Calculated properties

ordered CuIn<sub>0.5</sub>Ga<sub>0.5</sub>Te<sub>2</sub> (I-4, tetragonal), hole transport
functional: HSE06 + SOC
highest power factor over relaxation time (with a coefficient of at least 100 microvolt per K, 600 K): 15 ×10¹⁰ W/(m K² s)
highest power factor over relaxation time (with a coefficient of at least 100 microvolt per K, 900 K): 32 ×10¹⁰ W/(m K² s)

rhombohedral KTl2TmCl6 (potassium thallium thulium chloride) (R-3, No. 148)
functional: r²SCAN+rVV10
remark: 4f levels left out
energy above hull: 17 meV/atom
density: 4.47 g/cm³
formation energy with spin-orbit coupling: -2.013 eV/atom

BeGeN<sub>2</sub> (I-42d, tetragonal), nitrogen vacancy defect
functional: DD-RSH-CAM
remark: further charges may be stable
transition level above valence band (+3/+1): 0.49 eV
transition level below conduction band (+3/+1): 4.65 eV
transition level above valence band (+1/0): 3.69 eV
transition level below conduction band (+1/0): 1.44 eV
transition level above valence band (0/-1): 4.35 eV
transition level below conduction band (0/-1): 0.79 eV

orthorhombic Sr3CoTaO7 (strontium cobalt tantalum oxide) (Aea2, No. 41)
functional: DFT-HSE06
calculated band gap: 2.46 eV

Ti-Pt compound TiPt<sub>3</sub> (Pmmn, orthorhombic)
functional: DFT-r2SCAN
resistivity times mean free path along worst axis: 23.9 ×10⁻¹⁶ Ω m²

Y-Cu-In-Ga compound Y<sub>2</sub>Cu<sub>3</sub>InGa<sub>4</sub> (P-4m2, tetragonal), neutral copper self-interstitial, 30-atom cell, from the pure elements
functional: r²SCAN+SOC
remark: doubtful: it includes the strain energy of another functional's geometry
formation energy: 1.40 eV

MgLa<sub>3</sub>O (magnesium lanthanum oxide) (Pm-3m, cubic), +2% uniaxial strain along [001]
functional: DFT-r2SCAN
density: 5.589 g/cm³
mean distance to the nearest neighbour: 2.773 Å
shortest distance from Mg to its first shell of neighbours: 3.605 Å
longest distance from Mg to its first shell of neighbours: 3.650 Å
mean transverse strain: -0.489 %

LiSrP (P63/mmc), (0001) surface, ending in half a plane of LiP over Sr, from the bulk band edges
functional: DFT-HSE06
surface electron affinity: 2.22 eV

amorphous Ge39S61
functional: r²SCAN+rVV10
remark: a learned potential made the glass; this method failed its lab check; its conductivities tend to be low
Allen-Feldman thermal conductivity at 300 K: 0.240 W/(m K)
thermal diffusivity at 300 K: 0.168 mm²/s

LaAu3C3 (P3m1)
functional: DFT-r2SCAN
density: 10.32 g/cm³
energy above competing phases: 45 meV/atom
cohesive energy: 5.69 eV/atom
states at Fermi level: 0.23 per eV per atom

InCu<sub>2</sub>BS<sub>4</sub> (I-4, tetragonal), at 300 K
functional: DFT-r2SCAN
lattice thermal conductivity within one 100 nm grain (a): 2.5 W/(m K)
lattice thermal conductivity within one 100 nm grain (b): 2.5 W/(m K)
lattice thermal conductivity within one 100 nm grain (c): 2.2 W/(m K)

ordered Rb<sub>0.5</sub>K<sub>0.5</sub>AuSe<sub>0.5</sub>S<sub>0.5</sub> (Amm2, orthorhombic)
functional: MACE-MPA-0 (machine-learned potential)
energy of mixing from RbKAu2S2 and RbKAu2Se2 in the Amm2 structure: 1.658 meV/atom